Calculated properties

Cs2LiAlF6 in P-3m1 by r2SCAN+rVV10 (remark: without LO-TO splitting) → highest-frequency Γ mode without LO–TO splitting 698 cm-1
Ba2AsCl in I41/amd by r2SCAN+rVV10 → theoretical min. direct gap 0.76 eV